DFT results

* cubic OsSeTe [P213, No. 198]: r²SCAN cell volume (Z = 4) 240.2 Å³, volume per atom 20.02 Å³